## Pr2Pd2In [P4/mbm, No. 127], (110) face, terminated by a half layer of In over Pr
r²SCAN results
work function: 3.58 eV

## NiMnV4O12 [C2, No. 5]
r²SCAN+U results
formation energy: -2.22 eV/atom

## RbKLi2Se2 [P4mm], -3% biaxial strain in the (110) plane
GGA-PBEsol results
lowest optical phonon at the zone centre (negative if imaginary): 76.51 cm⁻¹
mean electronic relative permittivity: 4.212
long-wavelength refractive index (mean over directions): 2.052

## CrBr2Cl [C2/m, No. 12]
HSE06 results
calculated band gap: 3.00 eV

## Ba2SrO3 [Immm, No. 71], (101) face, terminated by BaO over SrO
r²SCAN results
tensile surface stress averaged over directions: 0.7 N/m

## bismuth dioxide (BiO2) [R3m, No. 160]
r²SCAN results
plasma frequency: 1.20 eV
rms Fermi velocity: 2.37 ×10⁵ m/s
resistivity times mean free path: 83.4 ×10⁻¹⁶ Ω m²
lowest plasma frequency: 1.20 eV
highest plasma frequency: 1.22 eV
resistivity times mean free path along best axis: 81.5 ×10⁻¹⁶ Ω m²

## Ba2SrScO6 [Fm-3m, No. 225], at 8 GPa
OFR2 results
density of states within about 0.2 eV of the Fermi level: 1.317 states/eV per atom

## NaCaBi [F-43m, No. 216]
MN15 results
calculated smallest direct gap: 2.309 eV